Computed values

Co2S3 (Pbcn, orthorhombic) by DFT-r2SCAN → mean Bader charge (Co) 0.78 e, mean Bader charge (S) -0.52 e
GdAuZn2 (Cmcm, orthorhombic) by DFT-r2SCAN → volume 19 Å³/atom
melt-quenched amorphous silicon-tellurium (37 at.% Si and 63 at.% Te) by r²SCAN with HSE06's shift (remark: a learned potential made the glass; this method failed a lab check: Tauc gap, between like materials) → calculated Tauc gap 1.144 eV
melt-quenched amorphous TeO2, interstitial potassium atom (K(i)), mean over sites, Fermi level at the valence band's top, against bcc K by DFT-r2SCAN (remark: the same calculation in HSE06 failed its lab check; a learned potential made the glass) → formation energy (charge +1) -3.40 eV, formation energy (charge 0) -0.98 eV
VPd2Cu2 (C2/m, monoclinic) by DFT-r2SCAN → elastic constant (C11) 250 GPa, elastic constant (C12) 150 GPa, elastic constant (C13) 105 GPa, elastic constant (C22) 214 GPa, elastic constant (C23) 136 GPa, elastic constant (C33) 249 GPa
NbTiMo2Si4 (Pm, monoclinic) by DFT-PBEsol → elastic Debye temperature 557.7 K
CsAgHfSe3 (P21/m, monoclinic) by r²SCAN+rVV10 → energy above hull 0.0 meV/atom, cohesive energy 4.39 eV/atom, density 6.47 g/cm³, formation energy with spin-orbit coupling -1.267 eV/atom
L12 CrPt3 (Pm-3m) by DFT-r2SCAN → strongest Raman line efficiency 0 ×10⁻⁹ per cm per sr, total Raman efficiency 0 ×10⁻⁹ per cm per sr
Y3SiN4F (P63mc, hexagonal) by DFT-r2SCAN → bulk modulus 160 GPa
Y2MnNi4P3 (P-4m2, tetragonal) by DFT-PBEsol → elastic constant C13 124.7 GPa, elastic constant C33 221.5 GPa, elastic constant C44 87.68 GPa, largest spin moment on one atom 2.875 μB, Poisson's ratio (Hill average) 0.297, longitudinal speed of sound in a polycrystal 6.177 km/s
Cs2LiTaSe4 (Fddd, orthorhombic) by r²SCAN+rVV10 → energy above hull 3 meV/atom, cohesive energy 4.13 eV/atom, density 4.67 g/cm³, formation energy with spin-orbit coupling -1.335 eV/atom
ScSiSe3 (R-3, rhombohedral) by DFT-HSE06 → calculated least direct gap 2.15 eV, calculated band gap with spin-orbit coupling 2.02 eV
Hg2In4Pb3 (P-3m1, trigonal) by DFT-r2SCAN → shear modulus 5 GPa, Young's modulus 14 GPa
HfTaZrSi6 (P2) by DFT-r2SCAN → volume 16 Å³/atom
K2CrNpSe4 (P2/m) by r²SCAN+rVV10 → calculated band gap with spin-orbit coupling 0.09 eV
GaAl2P3 (Cc, monoclinic) by DFT-HSE06 → calculated band gap 2.3 eV
WTiSiN (Pmm2, orthorhombic) by DFT-PBEsol (remark: without LO-TO splitting) → highest zone-center phonon frequency 595 cm-1
Li2B2O4(OH)4(010) surface (P21/c, monoclinic) by r²SCAN+rVV10 → surface energy 0.5 J/m2
ordered In0.25Ga1.75O3 (P-1, triclinic), interstitial hydrogen atom (H(i)) by r²SCAN with HSE06 band edges → transition level above valence band (+1/0) 3.90 eV, transition level below conduction band (+1/0) 0.03 eV
Y3AlO6 (R3, rhombohedral), at 9 GPa by DFT-r2SCAN (remark: doubtful) → hole mass (harmonic mean over directions) 1.318 m_e
SnS (P-1, triclinic) by HSE06+SOC → undoped conductivity over relaxation time (600 K) 0.00034 ×10¹⁸ per Ω m s, undoped conductivity over relaxation time (900 K) 0.016 ×10¹⁸ per Ω m s
C4H4AgF4N2NbO (Cmce, orthorhombic) by r²SCAN+rVV10 → mean Bader basin volume (Ag) 19.9 Å³, mean Bader basin volume (Nb) 8.8 Å³, mean Bader basin volume (C) 10.6 Å³, mean Bader basin volume (O) 14.8 Å³, mean Bader basin volume (N) 14.1 Å³, mean Bader basin volume (H) 5.3 Å³
Mg4Zn3Sn (P4/mmm, tetragonal) by DFT-r2SCAN → formation energy -0.1 eV/atom
CaSrZnN2 (I4mm) by DFT-PBEsol → lowest optical phonon at the zone centre (negative if imaginary) 120.4 cm⁻¹, mean lattice thermal conductivity at 300 K 4.357 W/(m K), lattice thermal conductivity across the c axis at 300 K 4.244 W/(m K), lattice thermal conductivity along the c axis at 300 K 4.583 W/(m K), mean lattice thermal conductivity at 300 K with a single isotope of each element 4.424 W/(m K)